Crystal, Symmetry, Method, Result
BaAgAu2Sn, I-4m2, r2SCAN meta-GGA, tin electric field gradient (V_zz) -10.5 ×10²¹ V/m²; EFG asymmetry (Sn) 0.00
AgBiAuTe3, P21/m, r²SCAN+rVV10, silver electric field gradient (V_zz) -4.66 ×10²¹ V/m²; EFG asymmetry (Ag) 0.21; bismuth electric field gradient (V_zz) -9.26 ×10²¹ V/m²; EFG asymmetry (Bi) 0.28; modulus of the bismuth nuclear quadrupole coupling e²Qq/h 94.5 MHz; highest-frequency Bi NQR line 15.7 MHz
Ti2Mo3Si4, Pnma, r2SCAN meta-GGA, titanium electric field gradient (V_zz) -0.86 ×10²¹ V/m²; EFG asymmetry (Ti) 0.40; modulus of the titanium nuclear quadrupole coupling e²Qq/h 5.11 MHz; highest-frequency Ti NQR line 1.08 MHz
CsZnAmTe3, Cmcm, r²SCAN+rVV10, cesium electric field gradient (V_zz) 3.01 ×10²¹ V/m²; EFG asymmetry (Cs) 0.61; modulus of the cesium nuclear quadrupole coupling e²Qq/h 0.249 MHz; highest-frequency Cs NQR line 0.051 MHz; zinc electric field gradient (V_zz) -2.67 ×10²¹ V/m²; EFG asymmetry (Zn) 0.33
Ca4Se3S, P4/mmm, r²SCAN+rVV10, sulfur electric field gradient (V_zz) -0.64 ×10²¹ V/m²; EFG asymmetry (S) 0.00; modulus of the sulfur nuclear quadrupole coupling e²Qq/h 1.08 MHz; highest-frequency S NQR line 0.540 MHz
ErZnTl, P63/mmc, r2SCAN meta-GGA, zinc electric field gradient (V_zz) 5.07 ×10²¹ V/m²; EFG asymmetry (Zn) 0.00; modulus of the zinc nuclear quadrupole coupling e²Qq/h 15.0 MHz; highest-frequency Zn NQR line 4.49 MHz; thallium electric field gradient (V_zz) 13.8 ×10²¹ V/m²; EFG asymmetry (Tl) 0.00
Cs2SiTeSe2, C2/m, r²SCAN+rVV10, silicon electric field gradient (V_zz) -3.11 ×10²¹ V/m²; EFG asymmetry (Si) 0.72; tellurium electric field gradient (V_zz) 54.3 ×10²¹ V/m²; EFG asymmetry (Te) 0.08
Ca2Pd3Al9, Cmcm, r2SCAN meta-GGA, calcium electric field gradient (V_zz) -0.11 ×10²¹ V/m²; EFG asymmetry (Ca) 0.04; modulus of the calcium nuclear quadrupole coupling e²Qq/h 0.111 MHz; highest-frequency Ca NQR line 0.024 MHz
RhIr3Si4, Pm, r2SCAN meta-GGA, rhodium electric field gradient (V_zz) 5.24 ×10²¹ V/m²; EFG asymmetry (Rh) 0.58
Mn2Cm2O7, Fd-3m, r²SCAN+U, manganese electric field gradient (V_zz) 2.07 ×10²¹ V/m²; EFG asymmetry (Mn) 0.00; modulus of the manganese nuclear quadrupole coupling e²Qq/h 16.5 MHz; highest-frequency Mn NQR line 4.96 MHz
Ca2MgWO6, C2/m, r2SCAN meta-GGA, calcium electric field gradient (V_zz) -2.62 ×10²¹ V/m²; EFG asymmetry (Ca) 0.45; modulus of the calcium nuclear quadrupole coupling e²Qq/h 2.58 MHz; highest-frequency Ca NQR line 0.541 MHz; magnesium electric field gradient (V_zz) -0.44 ×10²¹ V/m²; EFG asymmetry (Mg) 0.98
Ag3CuSe2, I4132, r2SCAN meta-GGA, selenium electric field gradient (V_zz) -6.52 ×10²¹ V/m²; EFG asymmetry (Se) 0.00
LaNiZn, P-62m, r2SCAN meta-GGA, lanthanum electric field gradient (V_zz) 7.98 ×10²¹ V/m²; EFG asymmetry (La) 0.40; modulus of the lanthanum nuclear quadrupole coupling e²Qq/h 39.8 MHz; highest-frequency La NQR line 8.38 MHz; zinc electric field gradient (V_zz) 2.39 ×10²¹ V/m²; EFG asymmetry (Zn) 0.39
C11H19Cl4N3O2Sn, P-1, r²SCAN+rVV10, tin electric field gradient (V_zz) 2.65 ×10²¹ V/m²; EFG asymmetry (Sn) 0.06
Ba3ZnNb2O9, P-3m1, r2SCAN meta-GGA, zinc electric field gradient (V_zz) -0.43 ×10²¹ V/m²; EFG asymmetry (Zn) 0.00; modulus of the zinc nuclear quadrupole coupling e²Qq/h 1.26 MHz; highest-frequency Zn NQR line 0.377 MHz; niobium electric field gradient (V_zz) 0.89 ×10²¹ V/m²; EFG asymmetry (Nb) 0.00
FrV2SbO8, P-3, r2SCAN meta-GGA, francium electric field gradient (V_zz) 7.20 ×10²¹ V/m²; EFG asymmetry (Fr) 0.00; vanadium electric field gradient (V_zz) -1.99 ×10²¹ V/m²; EFG asymmetry (V) 0.00; modulus of the vanadium nuclear quadrupole coupling e²Qq/h 2.50 MHz; highest-frequency V NQR line 0.537 MHz
Nb4AuGeC2, P-6m2, r2SCAN meta-GGA, germanium electric field gradient (V_zz) -15.5 ×10²¹ V/m²; EFG asymmetry (Ge) 0.00; modulus of the germanium nuclear quadrupole coupling e²Qq/h 73.4 MHz; highest-frequency Ge NQR line 12.2 MHz; EFG asymmetry (C) 0.00
Zr2Ru5B2Sb, P4/mbm, r2SCAN meta-GGA, zirconium electric field gradient (V_zz) -4.35 ×10²¹ V/m²; EFG asymmetry (Zr) 0.27; modulus of the zirconium nuclear quadrupole coupling e²Qq/h 18.5 MHz; highest-frequency Zr NQR line 5.48 MHz; boron electric field gradient (V_zz) 0.14 ×10²¹ V/m²; EFG asymmetry (B) 0.55
Ba3AsP, P21/c, r²SCAN+rVV10, arsenic electric field gradient (V_zz) 5.26 ×10²¹ V/m²; EFG asymmetry (As) 0.54; modulus of the arsenic nuclear quadrupole coupling e²Qq/h 39.5 MHz; highest-frequency As NQR line 20.7 MHz; phosphorus electric field gradient (V_zz) -1.07 ×10²¹ V/m²; EFG asymmetry (P) 0.43
AgZnAl2, R3m, r2SCAN meta-GGA, silver electric field gradient (V_zz) 1.10 ×10²¹ V/m²; EFG asymmetry (Ag) 0.00; zinc electric field gradient (V_zz) -3.03 ×10²¹ V/m²; EFG asymmetry (Zn) 0.00; modulus of the zinc nuclear quadrupole coupling e²Qq/h 8.95 MHz; highest-frequency Zn NQR line 2.68 MHz
Y3PdAl3Ge2, P-62m, r2SCAN meta-GGA, yttrium electric field gradient (V_zz) -0.92 ×10²¹ V/m²; EFG asymmetry (Y) 0.55; palladium electric field gradient (V_zz) -0.33 ×10²¹ V/m²; EFG asymmetry (Pd) 0.00; modulus of the palladium nuclear quadrupole coupling e²Qq/h 5.26 MHz; highest-frequency Pd NQR line 1.58 MHz
BiCuOSe, P4/nmm, r2SCAN meta-GGA, selenium electric field gradient (V_zz) 2.77 ×10²¹ V/m²; EFG asymmetry (Se) 0.00
Zr4Pt2O, Fd-3m, r2SCAN meta-GGA, oxygen electric field gradient (V_zz) 0.30 ×10²¹ V/m²; EFG asymmetry (O) 0.00; modulus of the oxygen nuclear quadrupole coupling e²Qq/h 0.188 MHz; highest-frequency O NQR line 0.056 MHz
Sr8NiMn2N8, C2/m, r2SCAN meta-GGA, nickel electric field gradient (V_zz) 7.24 ×10²¹ V/m²; EFG asymmetry (Ni) 0.16; modulus of the nickel nuclear quadrupole coupling e²Qq/h 28.4 MHz; highest-frequency Ni NQR line 14.2 MHz; manganese electric field gradient (V_zz) 1.53 ×10²¹ V/m²; EFG asymmetry (Mn) 0.17